According to DFT (r2SCAN), Mg7Pt2Au2 (space group Imm2) has a states at Fermi level with spin-orbit coupling of 0.30 per eV per atom.
According to r2SCAN+U, FeGaF5 (space group C2/m) has a bulk over shear modulus of 1.34, a longitudinal sound speed of 4.97 km/s, a transverse sound speed of 3.04 km/s, a mean sound speed of 3.36 km/s, a Debye temperature of 430 K and a minimum lattice thermal conductivity of 1.1 W/(m K).